r2SCAN with HSE06 band edges run on PbB4O7 (Pmn21), C on O's site, site 4b at 0.22 0.87 0.32 (remark: further charges may be stable) finished: transition level above valence band (+4/+2) = 1.37 eV, transition level below conduction band (+4/+2) = 4.26 eV, transition level above valence band (+2/0) = 1.66 eV, transition level below conduction band (+2/0) = 3.96 eV, transition level above valence band (0/-1) = 1.95 eV, transition level below conduction band (0/-1) = 3.67 eV
DFT-HSE06 run on monoclinic HfO2, Y atom occupying a Hf lattice site complexed with a Ta atom occupying a Hf lattice site (Y_Hf–Ta_Hf) finished: transition level above valence band (+1/0) = 0.29 eV, transition level below conduction band (+1/0) = 5.40 eV, transition level above valence band (0/-1) = 4.78 eV, transition level below conduction band (0/-1) = 0.91 eV, transition level above valence band (-1/-2) = 5.39 eV, transition level below conduction band (-1/-2) = 0.30 eV
DFT-HSE06 run on rhombohedral KAsF6 (R-3m), Ba atom occupying a K lattice site (Ba_K) finished: transition level above valence band (+1/-1) = 6.30 eV, transition level below conduction band (+1/-1) = 1.66 eV
DFT-HSE06 run on orthorhombic ZnCd2Se3 (Imm2), Cd vacancy (V_Cd) (remark: further charges may be stable) finished: transition level above valence band (+2/0) = 0.44 eV, transition level below conduction band (+2/0) = 1.27 eV, transition level above valence band (0/-2) = 0.65 eV, transition level below conduction band (0/-2) = 1.06 eV
DFT-HSE06 run on bixbyite Sc2O3, Mg atom occupying a Sc lattice site complexed with an Al atom occupying a Sc lattice site (Mg_Sc–Al_Sc) (remark: the host may rearrange around Al_Sc–Mg_Sc(+1)) finished: transition level above valence band (+1/0) = 0.61 eV, transition level below conduction band (+1/0) = 5.08 eV
DFT-HSE06 run on a-Zr18.18Al18.18O63.64, Nb atom occupying a Zr site (Nb_Zr), avg. over sites (remark: this method failed its lab check; a learned potential made the glass) finished: transition level above valence band (+1/0) = 3.68 eV, transition level below conduction band (+1/0) = 1.59 eV, transition level above valence band (0/-1) = 4.48 eV, transition level below conduction band (0/-1) = 0.79 eV
r2SCAN with HSE06 band edges run on rhombohedral ZrBaO3 (R-3c), native Zr interstitial (Zr_i) finished: transition level above valence band (+4/+3) = 3.57 eV, transition level below conduction band (+4/+3) = 1.14 eV, transition level above valence band (+3/+1) = 3.98 eV, transition level below conduction band (+3/+1) = 0.72 eV, transition level above valence band (+1/0) = 4.12 eV
DFT-HSE06 run on amorphous TiO2, Si on Ti's site, mean over sites (remark: this method failed its lab check; a learned potential made the glass; the carrier often lies away from the defect) finished: transition level above valence band (0/-1) = 3.54 eV, transition level below conduction band (0/-1) = 0.70 eV, transition level above valence band (-1/-2) = 3.74 eV, transition level below conduction band (-1/-2) = 0.50 eV
r2SCAN with HSE06 band edges run on monoclinic La3SbO3 (C2/m), native O interstitial (O_i) (remark: further charges may be stable) finished: transition level above valence band (0/-1) = 0.01 eV, transition level below conduction band (0/-1) = 1.29 eV, transition level above valence band (-1/-2) = 0.03 eV, transition level below conduction band (-1/-2) = 1.27 eV
DFT-HSE06 run on monoclinic Zn3SeS2 (Cc), S vacancy (V_S), position 4a, x/a = 0.39, y/b = 0.25, z/c = 0.63 finished: transition level above valence band (+2/0) = 1.55 eV, transition level below conduction band (+2/0) = 1.43 eV, transition level above valence band (0/-1) = 2.62 eV, transition level below conduction band (0/-1) = 0.36 eV, transition level above valence band (-1/-2) = 2.65 eV, transition level below conduction band (-1/-2) = 0.33 eV
r2SCAN with HSE06 band edges run on rhombohedral Sr6YRhB6O18 (R-3), Rh vacancy (V_Rh) (remark: further charges may be stable) finished: transition level above valence band (+1/-2) = 0.53 eV, transition level below conduction band (+1/-2) = 3.86 eV, transition level above valence band (-2/-3) = 1.42 eV, transition level below conduction band (-2/-3) = 2.97 eV
DFT-HSE06 run on ilmenite-type SnMgO3 (R-3), Mg vacancy (V_Mg) (remark: further charges may be stable) finished: transition level above valence band (-1/-2) = 1.65 eV, transition level below conduction band (-1/-2) = 2.86 eV
DFT-HSE06 run on monoclinic InLi4AsO6 (C2), In vacancy (V_In) (remark: further charges may be stable) finished: transition level above valence band (+2/+1) = 1.20 eV, transition level below conduction band (+2/+1) = 3.69 eV, transition level above valence band (+1/0) = 1.46 eV, transition level below conduction band (+1/0) = 3.44 eV, transition level above valence band (0/-3) = 1.81 eV, transition level below conduction band (0/-3) = 3.08 eV
DFT-HSE06 run on tetragonal TiZrPb2O6 (P4mm), Al atom occupying a Ti lattice site (Al_Ti) finished: transition level above valence band (+1/-1) = 0.50 eV, transition level below conduction band (+1/-1) = 2.97 eV
r2SCAN with HSE06 band edges run on orthorhombic VZn2N3 (Cmc21), native N interstitial (N_i) finished: transition level above valence band (+2/+1) = 0.54 eV, transition level below conduction band (+2/+1) = 1.81 eV, transition level above valence band (+1/0) = 1.43 eV, transition level below conduction band (+1/0) = 0.91 eV, transition level above valence band (0/-1) = 1.84 eV, transition level below conduction band (0/-1) = 0.50 eV
DFT-HSE06 run on T2-MgAl2C2 (P-3m1), B on C's site finished: transition level above valence band (+1/0) = 0.18 eV, transition level below conduction band (+1/0) = 2.32 eV, transition level above valence band (0/-1) = 0.46 eV, transition level below conduction band (0/-1) = 2.04 eV